At the DFT (r2SCAN) level, LaZn3As3 (Pnma) shows a net moment of 0.00 μB/formula unit.
According to r2SCAN+rVV10, PdAlIrSiTe2 (#14) has a total magnetic moment of 0.00 μB per formula unit.
According to r2SCAN+rVV10, Li3LaAs2 (#164) has a magnetic moment of 0.00 μB/formula unit.
According to r2SCAN+rVV10, Li2CdSnS4 (C2) has a net moment per formula unit of 0.00 μB.
According to DFT (r2SCAN), NaEuHfNbO6 (F-43m) has a total spin moment per formula unit of 7.0 μB.
According to SCAN+rVV10, Sr2RuAlO6 (#225) (remark: not the ground state) has a net moment of 3.0 μB/formula unit.
At the DFT (r2SCAN) level, Ru3Pt (#51) shows a magnetic moment of 0.00 μB/formula unit.
At the DFT (r2SCAN) level, LaIrIn (#62) shows a magnetic moment per formula unit of 0.00 μB.
At the r2SCAN+rVV10 level, Au2TcCl6 (#2) shows a net magnetic moment of 0.00 μB per formula unit.
According to DFT (r2SCAN), CuReN2 (#194) has a total magnetic moment of 0.00 μB per formula unit.
At the DFT (r2SCAN) level, CaTi3N4 (R-3m) shows a magnetic moment of 0.00 μB per formula unit.
According to DFT (r2SCAN), Hf4Os3Zn (#229) has a net magnetic moment of 0.00 μB/formula unit.
At the DFT (r2SCAN) level, Ca2SiB2O7 (P21/c) shows a total spin moment of 0.00 μB/formula unit.
At the r2SCAN+rVV10 level, (OF2)(PF5) (#6) shows a magnetic moment of 0.00 μB per formula unit.
According to r2SCAN+rVV10, CsAsH2 (#63) has a magnetic moment of 0.00 μB/formula unit.
According to revTPSS, LuFeZn4 (#216) (remark: another spin order may be lower) has a total spin moment of 0.99 μB per formula unit.